DFT results

Task: estimate the r2SCAN meta-GGA result for Rh2CoSn in I4/mmm.
Answer: volume of the conventional unit cell 117.6 Å³ and number of atoms in the cell 8

Task: estimate the DFT (PBEsol) result for tellurium trioxide in R-3c.
Answer: cell volume V (hexagonal axes, Z = 6) 280.5 Å³

Task: estimate the HSE12 result for Au4CuGa in Cmmm (remark: doubtful: it relaxed to a cell whose proportions differ from the given one's by over 8%).
Answer: volume of the unit cell 194.3 Å³ and number of atoms in the cell 12

Q: What does r²SCAN+rVV10 give for Hf5Pt2Cu3In3Sn2 in R3m?
A: The unit cell volume (hexagonal axes, 45 atoms) is 902.2 Å³.

Task: estimate the rev-vdW-DF2 result for NiSbS3 in C2/m.
Answer: volume of the unit cell (Z = 4) 385.3 Å³ and volume per atom 19.26 Å³

Q: What does PET-OMat-S (machine-learned potential) give for TaIrPtZn in I-4m2?
A: The unit cell volume (8 atoms) is 122.5 Å³.

Q: What does r²SCAN+rVV10 give for Sr4YS5 in I4/m?
A: The volume of the unit cell is 510.6 Å³, the number of atoms in the cell is 20 and the volume per atom is 25.53 Å³.

Q: What does DFT (PBEsol) give for Co4RuNi in P-6m2?
A: The conventional cell volume is 65.80 Å³ and the number of atoms in the cell is 6.

Task: estimate the r²SCAN+rVV10 result for TiNb12Se25 in R3m.
Answer: volume of the unit cell (hexagonal axes, Z = 6) 5016 Å³

Q: What does r²SCANh give for Ba4Ni3O9 in P321?
A: The volume of the conventional unit cell (48 atoms) is 675.8 Å³.

Task: estimate the r²SCAN+rVV10 result for C4H4O2N2 in P-1.
Answer: conventional cell volume 213.6 Å³, number of atoms in the cell 24 and volume per atom 8.900 Å³

Q: What does r2SCAN meta-GGA give for Au8Si in I4/mmm?
A: The volume of the conventional unit cell (Z = 2) is 311.0 Å³ and the volume per atom is 17.28 Å³.

Q: What does r2SCAN meta-GGA give for ZrTaCo in Fddd?
A: The unit cell volume (Z = 16) is 794.9 Å³.

Task: estimate the PBE+D4 result for gallium phosphide in R-3m.
Answer: unit cell volume (hexagonal axes, Z = 6) 242.6 Å³

Q: What does r2SCAN meta-GGA give for Hf2CAs in P6_3/mmc?
A: The volume of the unit cell is 126.7 Å³ and the number of formula units Z is 2.

Task: estimate the r²SCAN+rVV10 result for La6GeSe5 in C2/m.
Answer: conventional cell volume (Z = 2) 686.9 Å³ and volume per atom 28.62 Å³

Task: estimate the DFT (PBE) result for TaW2 in Fmmm.
Answer: unit-cell volume (12 atoms) 200.4 Å³

Task: estimate the r2SCAN meta-GGA result for Ta4NbSn2 in R-3m.
Answer: unit cell volume (hexagonal axes) 395.4 Å³ and number of atoms in the cell 21

Q: What does HSE06 hybrid DFT give for lanthanum gallate in Pm-3m?
A: The volume of the conventional unit cell (Z = 1) is 58.05 Å³.

Task: estimate the r2SCAN meta-GGA result for AuZn in P31m.
Answer: conventional cell volume (Z = 9) 281.7 Å³

Task: estimate the DFT (PBEsol) result for ordered In0.4Ga0.2Al0.4P in Cm.
Answer: unit cell volume 444.3 Å³ and number of atoms in the cell 20

Q: What does r²SCAN+U give for nickel orthotitanate in Cmmm?
A: The unit cell volume is 147.3 Å³, the number of formula units Z is 2 and the volume per atom is 10.52 Å³.

Q: What does SevenNet-0 (machine-learned potential) give for YIn5Bi2O14 in C2/m?
A: The volume of the unit cell (44 atoms) is 595.5 Å³.

Task: estimate the PBE+D3(BJ) result for Sn5CdO6 in Pmm2.
Answer: unit cell volume 205.4 Å³ and number of atoms in the cell 12

Task: estimate the DFT-LDA result for GaAl3As3P in R3m.
Answer: unit cell volume (hexagonal axes) 520.7 Å³, number of formula units Z 3 and volume per atom 21.70 Å³

Task: estimate the r²SCAN+U+rVV10 result for CsMoBr3 in C2/c.
Answer: unit cell volume (Z = 4) 679.4 Å³ and volume per atom 33.97 Å³

Task: estimate the r2SCAN meta-GGA result for Zr2TaWC4 in R-3m.
Answer: unit cell volume (hexagonal axes) 281.5 Å³ and number of atoms in the cell 24

Task: estimate the r2SCAN meta-GGA result for Mg7CrS8 in I4/mmm.
Answer: unit cell volume 558.7 Å³ and number of formula units Z 2

Task: estimate the DFT (PBE) result for alpha-titanium in P6_3/mmc.
Answer: unit cell volume 34.69 Å³, number of atoms in the cell 2 and volume per atom 17.34 Å³

Q: What does CHGNet 0.3.0 (machine-learned potential) give for rubidium calcium chloride in I4/mcm?
A: The cell volume V (20 atoms) is 626.2 Å³ and the volume per atom is 31.31 Å³.

Q: What does r²SCANh give for SrTi6O13 in P-1?
A: The conventional cell volume (Z = 2) is 447.2 Å³.

Task: estimate the SevenNet-0 (machine-learned potential) result for Sc2In2Al3N7 in R3m.
Answer: cell volume V (hexagonal axes) 446.2 Å³ and number of atoms in the cell 42